- La4O4S3 in Amm2, #38, at 300 K: r2SCAN 100 × F_cubic/F_harmonic at classical thermal displacements 16, percentage contribution of four-phonon processes to the scattering of heat-carrying phonons 5, percentage contribution of tunneling to thermal conductivity 3
- EuSeO3 in Pnma, #62: HSE06 calculated band gap Eg 1.78 eV
- LaMgPdSn2 in I-4m2: r2SCAN number of 5s electrons per tin atom in filled states 1.4, mean energy of the filled tin 5s states measured from the Fermi level -7.86 eV, number of 5p electrons per tin atom in filled states 3.2, mean energy of the filled tin 5p states measured from the Fermi level -2.66 eV
- AlInP2(100) [zincblende (110)]/YScO3(001) stack: r2SCAN+rVV10 work of separation 2.09 J/m2, minimum atom–atom distance between film and substrate 1.79 Å, interface dipole potential step ΔV 1.55 eV
- Nb2Os3Co in R-3m: PBEsol volume 14.8 Å3/atom
- KNaZrF6 in P-31c: r2SCAN calculated band gap Eg 7.89 eV
- In4NSb3 in Pmm2, #25: r2SCAN+D3(BJ)-ATM+SOC DOS near EF (about ±0.4 eV) 0.135 states/eV per atom
- LiRa2AmO6 in Fm-3m: r2SCAN formation energy relative to the convex hull 8 meV per atom, cohesive energy per atom 4.84 eV/atom, crystallographic density Dx 8.64 g/cm^3, formation energy per atom including spin-orbit coupling -2.571 eV/atom
- CuRhS2 in R-3m, #166: HSE06 + spin-orbit coupling undoped Seebeck coefficient at 900 K -556 μV/K
- Rb2Ga2Si3O10 in C2, #5: r2SCAN ΔHf -2.65 eV/atom
- Nb3Ge(100)/TeO2(100) stack: r2SCAN+rVV10 minimum atom–atom distance between film and substrate 1.84 Å, interface dipole potential step ΔV 0.166 eV
- SrVO3 in P-1, #2, at 600 K: r2SCAN+U lattice component of thermal conductivity (κl) 1.6 W/m·K, lattice thermal conductivity κl in the absence of isotopic disorder 1.6 W/m·K, phonon thermal conductivity for a grain size of 100 nm 1.5 W/m·K, phonon thermal diffusivity 0.58 mm²/s, isochoric heat capacity Cv 2.66 MJ/(m³ K), mode-heat-capacity-weighted average anharmonic linewidth as a percentage of frequency 7.8